Calculated properties

Q: What does r2SCAN+rVV10 give for cubic EuCsCl3?
A: The mean Bader charge on cesium atoms is 0.90 e, the mean Bader charge on europium atoms is 1.57 e and the mean Bader charge on chlorine atoms is -0.82 e.

Q: What does r²SCAN give for Sr4Pt9Al24 (P-1)?
A: The mean Bader charge on strontium atoms is 1.25 e.